First-principles data

HfO2(101) (tetragonal zirconia structure)–V(110) interface by r2SCAN+rVV10 -> interfacial separation 1.30 Å
NbN(100)–GeS monolayer interface by r2SCAN+rVV10 (remark: the sheet didn't stay whole) -> interfacial spacing 2.61 Å, work function Φ of the contact 3.21 eV, ΔE_vac on adding the sheet 0.643 eV
CuAu(101) on ZrO2(−111) (baddeleyite structure) by r2SCAN+rVV10 -> interfacial separation 1.93 Å
Co(0001) on BaF2(110) (fluorite structure) by r2SCAN+rVV10 -> interfacial separation 2.42 Å
Au(001) on KTaO3(110) (cubic perovskite structure) by r2SCAN+rVV10 -> interfacial separation 2.08 Å
Rh(111) on GeO2(100) (rutile structure) by r2SCAN+rVV10 -> interfacial separation 1.93 Å
MgF2(110) (rutile structure)–Tl(0001) interface by r2SCAN+rVV10 -> interfacial separation 2.46 Å
Si3N4(10−10) (α-silicon nitride structure)–Cr(110) interface by r2SCAN+rVV10 -> interfacial separation 1.73 Å
Ir(111) on Na2O(111) (antifluorite structure) by r2SCAN+rVV10 -> interfacial separation 2.92 Å
K-terminated KMgF3(001) (cubic perovskite structure)–Al(111) interface by r2SCAN+rVV10 (remark: the interface didn't stay intact) -> interfacial separation 2.60 Å
Pt(001) on SrO-ended SrTiO3(001) (cubic perovskite structure) by r2SCAN+rVV10 -> interfacial separation 2.43 Å
BeAl2O4(100) (olivine structure)–Pd(001) interface by r2SCAN+rVV10 -> interfacial separation 1.83 Å
HfN(001) (rock salt structure)–Ga(010) interface by r2SCAN+rVV10 -> interfacial separation 2.40 Å